First-principles data

compound; space group; case; method; remark; Seebeck coefficient at 600 K and a carrier concentration of 1e+18 cm⁻³ [μV/K]; Seebeck coefficient at 600 K and a carrier concentration of 1e+19 cm⁻³ [μV/K]; Seebeck coefficient at 600 K and a carrier concentration of 1e+20 cm⁻³ [μV/K]; Seebeck coefficient at 600 K and a carrier concentration of 1e+21 cm⁻³ [μV/K]
Sn5O6; No. 14; electrons in the conduction band; r²SCAN + SOC; -; -604; -406; -216; -72
C2H2N8O3Pb; No. 15; p-type conduction; r²SCAN + SOC; -; 771; 573; 374; 173
As2Te2S; No. 2; electrons in the conduction band; r²SCAN + SOC; The undoped crystal's own electrons and holes change the coefficient by 10 μV/K or more up to 10¹⁸ per cm³ at 600 K and up to 10¹⁹ at 900 K, and the second set's often at heavier doping and lower temperature too. Those values hang on the gap, and on giving electrons and holes the same relaxation time. r2SCAN usually makes a gap too narrow. HSE06 gives these bands a gap of 0.74 eV; -366; -376; -202; -47
Hf2ZrN4; Cmcm; electrons; HSE06 + SOC; -; -535; -343; -157; -39